CaWON₂ [P1] by r²SCAN => E_above_hull 0.0 meV atom⁻¹, cohesive energy (E_coh) 6.09 eV per atom, crystal density 7.33 g/cm^3, ΔEf with SOC -1.580 eV per atom
CsAlH₅As₃O₁₂ [Cc] by r²SCAN => E_above_hull 0.0 meV atom⁻¹, cohesive energy (E_coh) 4.23 eV per atom, crystal density 3.73 g/cm^3; vs experiment: CsAlH5As3O12 (monoclinic): density 3.756 g/cm³ (calculated from X-ray cell)
Sr₃Al₂P₄ [Pnnm] by r2SCAN+rVV10 => E_above_hull 29 meV atom⁻¹, cohesive energy (E_coh) 4.22 eV per atom, crystal density 3.25 g/cm^3
CsRb₂EuF₆ [C2/m] by r²SCAN => E_above_hull 42 meV atom⁻¹, cohesive energy (E_coh) 4.29 eV per atom, crystal density 4.10 g/cm^3
Ge₃As₂P [C2/m] by r2SCAN+rVV10 => E_above_hull 3 meV atom⁻¹, cohesive energy (E_coh) 3.68 eV per atom, crystal density 4.80 g/cm^3
Rb₂ThBr₂Cl₄ [I4/mmm] by r2SCAN+rVV10 => E_above_hull 55 meV atom⁻¹, cohesive energy (E_coh) 4.12 eV per atom, crystal density 3.91 g/cm^3, ΔEf with SOC -2.316 eV per atom
NaBa₃TaS₆ [R3̄c] by r2SCAN+rVV10 => E_above_hull 0.0 meV atom⁻¹, cohesive energy (E_coh) 5.13 eV per atom, crystal density 4.67 g/cm^3, ΔEf with SOC -1.985 eV per atom
RbCuMgCl6 [C2] by r2SCAN+rVV10 => E_above_hull 87 meV atom⁻¹, cohesive energy (E_coh) 3.11 eV per atom, crystal density 2.61 g/cm^3